C49 hafnium digermanide by r2SCAN meta-GGA → unit cell volume (Z = 4) 213.5 Å³
Zr4V2Ge5 [Ibam] by DFT (PBEsol) → unit-cell volume 740.9 Å³, number of formula units Z 4
scacchite (manganous chloride) by r²SCAN+rVV10 (remark: not the ground state) → cell volume (hexagonal axes) 203.4 Å³, number of atoms in the cell 9
GdPdAl3 [Cmmm] by PBE+U → volume of the conventional unit cell (Z = 4) 407.4 Å³, volume per atom 20.37 Å³
fluorite silicon(IV) oxide by non-SCC DFTB (tight binding) → unit cell volume (12 atoms) 89.60 Å³, volume per atom 7.467 Å³
LaYIn₂Sc₄Te₄ [I4mm, no. 107] by HSE06 hybrid DFT → unit cell volume (24 atoms) 652.3 Å³
Ca₃Ga₃N₅ [P1̄, no. 2] by r2SCAN meta-GGA → volume of the conventional unit cell (22 atoms) 303.6 Å³
C₁₀H₁₂Cl₂AgN₄O₂ [P1̄, no. 2] by r²SCAN+D3(BJ)-ATM → volume of the unit cell 323.9 Å³, number of atoms in the cell 31
Rb₂Pb(SeO₃)₂ [R3̄m, no. 166] by r2SCAN meta-GGA → unit cell volume (hexagonal axes) 627.3 Å³, number of formula units Z 3, volume per atom 19.01 Å³
La₂OSe₂ [P2₁/c, no. 14] by MACE-MPA-0 (machine-learned potential) → volume of the unit cell 494.4 Å³, number of formula units Z 4, volume per atom 24.72 Å³
SrRu₂Si₂ [I4/mmm, no. 139] by r2SCAN meta-GGA → conventional cell volume (10 atoms) 183.5 Å³, volume per atom 18.35 Å³
face-centered cubic palladium by DFT (PBE) → unit-cell volume (4 atoms) 61.35 Å³, volume per atom 15.34 Å³
Ga₃N₂As [P3m1, no. 156] by HSE06 hybrid DFT → unit cell volume (6 atoms) 88.28 Å³
BaSrRhO₄ [I4mm, no. 107] by MACE-MPA-0 (machine-learned potential) → volume of the unit cell (14 atoms) 211.7 Å³
Sc₂SiS [R3̄m, no. 166] by r2SCAN meta-GGA → unit cell volume (hexagonal axes) 230.4 Å³, number of atoms in the cell 12
MnAuO₃ [P2₁/m, no. 11] by r²SCAN+U → unit cell volume 130.2 Å³, number of atoms in the cell 10, volume per atom 13.02 Å³
KPbTa₂O₆ [Fm3̄m, no. 225] by DFT (PBEsol) → conventional cell volume 517.5 Å³, number of formula units Z 4, volume per atom 12.94 Å³
Mg3CrN4 [Pmn21] by r2SCAN meta-GGA → unit cell volume 191.5 Å³, number of formula units Z 2
Mn3Zn [P4/nmm] by r2SCAN meta-GGA → unit cell volume (Z = 2) 115.9 Å³, volume per atom 14.49 Å³
Al3P2As [P3m1] by SevenNet-l3i5 (machine-learned potential) → unit cell volume 129.6 Å³, number of formula units Z 1, volume per atom 21.59 Å³
AlSe (aluminium monoselenide) [P6₃/mmc, no. 194] by HSE06+D3 → unit cell volume 191.0 Å³, number of atoms in the cell 8
Zn4Te2SSe [Amm2] by Stillinger-Weber (force field) → unit cell volume 398.7 Å³, number of formula units Z 2
MgHg2S3 [Cmc21] by HSE06 hybrid DFT → volume of the conventional unit cell 595.1 Å³, number of atoms in the cell 24, volume per atom 24.79 Å³
CsBrF₆ (cesium hexafluorobromate(V)) [R3̄, no. 148] by SevenNet-0 (machine-learned potential) → volume of the conventional unit cell (hexagonal axes, 24 atoms) 450.4 Å³